RS-DDH predicts that monoclinic C₇H₈N₄S (#4) (at 2 GPa) has a theoretical band-gap energy of 4.34 eV.
LDA gives orthorhombic NaC (#71) a theoretical band-gap energy of 3.28 eV.
HSEsol+SOC gives hexagonal Pd₃In (#194) a theoretical band-gap energy of 0.00 eV.
HSE06 predicts that monoclinic CoPdP₂O₇ (#5) has a theoretical band-gap energy of 2.67 eV.
r2SCAN+U gives monoclinic Cu₂Ta₄O₁₁ (#11) a theoretical band-gap energy of 1.65 eV.
HSE06 gives monoclinic BaSrPt₂Zn₃ (#8) (on the lattice of BaSrPt2Al3) a theoretical band-gap energy of 0.00 eV.
WC predicts that monoclinic ordered Ga₀.₃₇₅Al₀.₆₂₅As (#8) (+1.5% uniaxial strain along [001]) has a theoretical band-gap energy of 0.98 eV.
HSE06 predicts that orthorhombic Rb₂NpO₄(O₂) (#71) has a theoretical band-gap energy of 2.59 eV.